Calculated properties

PW91 predicts that Pb<sub>3</sub>Ge<sub>2</sub>Si (space group No. 156) has a unit cell volume of 199.6 Å³ and a number of atoms in the cell of 6.
PBEsol predicts that Mg<sub>2</sub>Zn<sub>2</sub>STe<sub>3</sub> (space group No. 25) has a unit cell volume of 223.1 Å³ and a number of formula units Z of 1.
PBEsol predicts that LaRu<sub>2</sub>P<sub>2</sub> (space group No. 139) has a unit cell volume (Z = 2) of 170.6 Å³.
SevenNet-0 (machine-learned potential) predicts that Ti<sub>2</sub>CAs (space group No. 194) has a unit cell volume of 107.9 Å³ and a number of atoms in the cell of 8.